DFT results

In2Co2Rh4BC in I4/mmm, tetragonal; PBEsol; unit cell volume 254.7 Å³; number of formula units Z 2; volume per atom 12.73 Å³
GaMgF5 in P-1, triclinic; PET-MAD-S 1.6 (machine-learned potential); unit cell volume 85.06 Å³; number of atoms in the cell 7
Pt2NbTe6 in C2/m, monoclinic; PBE+D3(BJ); unit cell volume 457.9 Å³; number of formula units Z 2
Ra3BaF8 in Pm-3m, cubic; r2SCAN; unit cell volume 255.1 Å³; number of atoms in the cell 12
Pt2PdLa2Ba in Cmcm, orthorhombic; r²SCAN+rVV10; unit cell volume (Z = 4) 635.3 Å³
MoW2O9 in Cmmm, orthorhombic; MACE-MPA-0 (machine-learned potential); unit cell volume (24 atoms) 375.3 Å³
TiSc2SiO7 in Cm, monoclinic; rigid-ion Morse (force field); unit cell volume (22 atoms) 274.6 Å³
WMo2Hf3N6 in P-62m, hexagonal; r2SCAN; unit cell volume 129.2 Å³; number of formula units Z 1
GeCSi10 in Cm; r2SCAN; unit cell volume (Z = 2) 446.3 Å³
Ge2N2O in Cmc2_1, orthorhombic; MACE-MPA-0 (machine-learned potential); unit cell volume 283.1 Å³; number of atoms in the cell 20; volume per atom 14.16 Å³
TaAlSr2O6 in P4/mmm, tetragonal; PBE; unit cell volume (Z = 1) 123.5 Å³; volume per atom 12.35 Å³
Cu3Li in I4/mmm, tetragonal; r2SCAN; unit cell volume 92.87 Å³; number of atoms in the cell 8; volume per atom 11.61 Å³